Simulation summary

Within band alignment in G0W0 (on r2SCAN's bands), Ba<sub>4</sub>Be<sub>3</sub>SiO<sub>6</sub>N<sub>2</sub>(100) surface (space group No. 5) is found to have an E<sub>vac</sub> − E<sub>VBM</sub> (G0W0, lowest-energy surface) of 2.77 eV and a surface G0W0 electron affinity of -2.12 eV.